Simulation summary

r2SCAN+U run on Rb₂Pu₂O₇ (Imma) finished: average atomic basin volume of rubidium from Bader analysis = 25.1 Å3, average atomic basin volume of plutonium from Bader analysis = 14.2 Å3, average atomic basin volume of oxygen from Bader analysis = 15.8 Å3
r2SCAN+U run on pyrite-type nickel(II) fluoride finished: average atomic basin volume of nickel from Bader analysis = 8.8 Å3, average atomic basin volume of fluorine from Bader analysis = 10.8 Å3
r²SCAN run on ZrNi₂Pt (P4/mmm) finished: average atomic basin volume of zirconium from Bader analysis = 11.8 Å3, average atomic basin volume of nickel from Bader analysis = 12.5 Å3, average atomic basin volume of platinum from Bader analysis = 19.4 Å3
r2SCAN+U run on Pr₃Mn₂Sb₃O₁₄ (R3̄m) finished: average atomic basin volume of praseodymium from Bader analysis = 16.8 Å3, average atomic basin volume of manganese from Bader analysis = 10.8 Å3, average atomic basin volume of antimony from Bader analysis = 9.0 Å3, average atomic basin volume of oxygen from Bader analysis = 13.7 Å3
r2SCAN+rVV10 run on BiBr₂Cl (C2/m) finished: average atomic basin volume of bismuth from Bader analysis = 21.3 Å3, average atomic basin volume of bromine from Bader analysis = 39.0 Å3, average atomic basin volume of chlorine from Bader analysis = 34.5 Å3
r2SCAN+rVV10 run on RbTlMgBr₆ (P312) finished: average atomic basin volume of rubidium from Bader analysis = 29.6 Å3, average atomic basin volume of thallium from Bader analysis = 19.5 Å3, average atomic basin volume of magnesium from Bader analysis = 5.9 Å3, average atomic basin volume of bromine from Bader analysis = 40.7 Å3
r2SCAN+U run on Cs₄Mn₂PdF₁₂ (I4₁/amd) finished: average atomic basin volume of cesium from Bader analysis = 33.0 Å3, average atomic basin volume of manganese from Bader analysis = 7.9 Å3, average atomic basin volume of palladium from Bader analysis = 16.8 Å3, average atomic basin volume of fluorine from Bader analysis = 15.0 Å3
r²SCAN run on Y4MgAgAl2 (R-3m) finished: average atomic basin volume of yttrium from Bader analysis = 18.6 Å3, average atomic basin volume of magnesium from Bader analysis = 14.2 Å3, average atomic basin volume of silver from Bader analysis = 30.2 Å3, average atomic basin volume of aluminum from Bader analysis = 38.8 Å3
r²SCAN run on RbBF4 (Pnma) finished: average atomic basin volume of rubidium from Bader analysis = 25.1 Å3, average atomic basin volume of boron from Bader analysis = 1.0 Å3, average atomic basin volume of fluorine from Bader analysis = 15.9 Å3
r²SCAN run on Sc6Pd5Ge (P2/m) finished: average atomic basin volume of scandium from Bader analysis = 11.0 Å3, average atomic basin volume of palladium from Bader analysis = 24.9 Å3, average atomic basin volume of germanium from Bader analysis = 25.8 Å3
r²SCAN run on MgNiRhSb (F4̄3m) finished: average atomic basin volume of magnesium from Bader analysis = 5.2 Å3, average atomic basin volume of nickel from Bader analysis = 14.7 Å3, average atomic basin volume of rhodium from Bader analysis = 20.4 Å3, average atomic basin volume of antimony from Bader analysis = 20.1 Å3
r2SCAN+rVV10 run on Tl3AgPu2Se6 (C2/m) finished: average atomic basin volume of thallium from Bader analysis = 30.1 Å3, average atomic basin volume of silver from Bader analysis = 20.4 Å3, average atomic basin volume of plutonium from Bader analysis = 20.3 Å3, average atomic basin volume of selenium from Bader analysis = 31.0 Å3
r2SCAN+rVV10 run on C₁₂H₈CoN₂O₆ (C2/c) finished: average atomic basin volume of nitrogen from Bader analysis = 9.1 Å3, average atomic basin volume of hydrogen from Bader analysis = 5.6 Å3, average atomic basin volume of cobalt from Bader analysis = 9.2 Å3, average atomic basin volume of carbon from Bader analysis = 9.4 Å3, average atomic basin volume of oxygen from Bader analysis = 15.3 Å3
r²SCAN run on Y₂Au₄AlSi₃ (P4̄m2) finished: average atomic basin volume of yttrium from Bader analysis = 15.7 Å3, average atomic basin volume of gold from Bader analysis = 25.2 Å3, average atomic basin volume of aluminum from Bader analysis = 7.3 Å3, average atomic basin volume of silicon from Bader analysis = 15.5 Å3
r2SCAN+rVV10 run on MnTe2 (R-3m) finished: average atomic basin volume of manganese from Bader analysis = 12.2 Å3, average atomic basin volume of tellurium from Bader analysis = 34.3 Å3
r²SCAN run on Sm2RuGe2 (C2/m) finished: average atomic basin volume of samarium from Bader analysis = 20.2 Å3, average atomic basin volume of ruthenium from Bader analysis = 21.5 Å3, average atomic basin volume of germanium from Bader analysis = 23.2 Å3